DFT results

With r2SCAN+rVV10, we obtain for amorphous B63Ca37 oxynitride with 24% N (remark: a learned potential made the glass) a longitudinal elastic wave speed of 5.97 km s⁻¹ and a shear wave velocity of 2.98 km s⁻¹.

Calculations on melt-quenched amorphous silicon boron oxynitride (Si<sub>0.78</sub>B<sub>0.22</sub>O<sub>1.351</sub>N<sub>0.359</sub>) with r2SCAN+rVV10 (remark: a learned potential made the glass; the cells have voids) yield a longitudinal elastic wave speed of 6.53 km s⁻¹ and a shear wave velocity of 3.83 km s⁻¹.

Calculations on body-centered tetragonal In with rVV10 yield a sound velocity, longitudinal of 2.36 km s⁻¹, a shear wave velocity of 0.611 km s⁻¹ and a Debye temperature of 64.5 K. As measured, it has a longitudinal speed of sound of 2.5 km/s, a transverse speed of sound of 710 m/s (A6 (tetragonal)) and a Debye temperature of 110 K (tetragonal, calorimetric, low-temperature limit (0 K)).

Calculations on Mn5Si3-type Zr<sub>5</sub>Si<sub>3</sub> [P6<sub>3</sub>/mcm] with MS2 yield a sound velocity, longitudinal of 6.62 km s⁻¹, a shear wave velocity of 3.94 km s⁻¹ and a Debye temperature of 485 K. As measured, Zr5Si3 (P63/mcm) has a Debye temperature of 434 K (calorimetric, low-temperature specific heat).

Calculations on melt-quenched amorphous boron silicon oxynitride (B<sub>0.58</sub>Si<sub>0.42</sub>O<sub>1.537</sub>N<sub>0.116</sub>) with r2SCAN+rVV10 (remark: a learned potential made the glass; the cells have voids) yield a longitudinal elastic wave speed of 5.03 km s⁻¹ and a shear wave velocity of 2.90 km s⁻¹.

With BEEF-vdW, we obtain for CaFe<sub>4</sub>Sb<sub>12</sub> skutterudite a sound velocity, longitudinal of 4.37 km s⁻¹, a shear wave velocity of 2.55 km s⁻¹ and a Debye temperature of 292 K.

Calculations on melt-quenched amorphous Si<sub>0.63</sub>Al<sub>0.16</sub>B<sub>0.14</sub>Zr<sub>0.07</sub>O<sub>1.85</sub> with r2SCAN+rVV10 (remark: a learned potential made the glass) yield a longitudinal elastic wave speed of 5.24 km s⁻¹ and a shear wave velocity of 3.08 km s⁻¹.

With r2SCAN+rVV10, we obtain for melt-quenched amorphous Si<sub>0.66</sub>B<sub>0.19</sub>Ge<sub>0.15</sub>O<sub>1.9</sub> (remark: a learned potential made the glass; the cells have voids) a longitudinal elastic wave speed of 4.75 km s⁻¹ and a shear wave velocity of 2.77 km s⁻¹.